{"formula": "UPdIn", "sg": "P6̄2m", "measured": "Sommerfeld coefficient 279.9 mJ/(mol K²) (ZrNiAl type, C/T at 1.5 K, in the magnetically ordered phase)", "xc": "r2SCAN", "E_hull [meV per atom]": 0.0, "crystal binding energy relative to isolated atoms [eV per atom]": 4.47, "electronic density of states at the Fermi level N(EF) [per eV per atom]": 0.73, "bare Sommerfeld coefficient [mJ/(mol K²)]": 5.13, "mass density [g/cm^3]": 11.3, "DFT+SOC formation energy [eV per atom]": -0.475}